Compound & Symmetry & Functional & Remark & Result \\
\hline
NaMg2Al2PTe4 & P21 & DFT (r2SCAN) & - & ρ 3.64 g cm⁻³; E$_{compound}$ − E$_{competing}$ phases 67 meV atom⁻¹; atomization energy per atom 3.26 eV per atom \\
MnNi$_{7}$ & R$\bar{3}$m & DFT-PBEsol & - & ρ 9.138 g cm⁻³; mean distance to the closest neighbouring atom 2.461 Å; unit-cell edge length a 4.930 Å; c-axis length 24.13 Å; average distance from the Ni site to its 12 nearest neighbors 2.464 Å \\
amorphous Sn66Zn27Hf7 oxide & - & r²SCAN+rVV10 & a learned potential made the glass & mass density 6.63 g cm⁻³ \\
UCu$_{2}$As$_{2}$ & P$\bar{3}$m1 & DFT (r2SCAN) & - & ρ 9.11 g cm⁻³ \\
Na$_{3}$Cd$_{2}$SbO$_{6}$ & C2/m & DFT (r2SCAN) & - & ρ 5.64 g cm⁻³; E$_{compound}$ − E$_{competing}$ phases -34 meV atom⁻¹; atomization energy per atom 3.75 eV per atom \\
glassy Zr$_{24.1}$Y$_{13.6}$O$_{49.9}$N$_{12.5}$ & - & r²SCAN+rVV10 & a learned potential made the glass & mass density 5.35 g cm⁻³ \\
TaBeB & I$\bar{4}$m2 & DFT (r2SCAN) & - & ρ 11.24 g cm⁻³; atomization energy per atom 6.66 eV per atom; density of states at the Fermi level 0.067 per eV per atom \\
Ni3SiO5 & Pnma & r²SCAN+U & - & ρ 5.06 g cm⁻³; E$_{compound}$ − E$_{competing}$ phases 61 meV atom⁻¹ \\